At the r2SCAN level, La2PdPtSn4 (space group Pm, #6) shows a bare conduction-electron plasma energy Ep of 3.89 eV, a minimum unscreened ħω_p over polarizations of 2.88 eV, a lowest plasmon energy of 12.71 eV, an opaque-surface solar absorptance α_sol of 47 %, a fraction of daylight transmitted by a 10-nm-thick film of 25 % and a bandwidth of hyperbolic dispersion of 0.00 eV. According to r2SCAN, Zr3Ru4Zn (space group R-3m, #166) has a bare conduction-electron plasma energy Ep of 4.18 eV, a minimum unscreened ħω_p over polarizations of 4.11 eV, a lowest plasmon energy of 13.43 eV, an opaque-surface solar absorptance α_sol of 45 %, a fraction of daylight transmitted by a 10-nm-thick film of 20 % and a bandwidth of hyperbolic dispersion of 0.00 eV.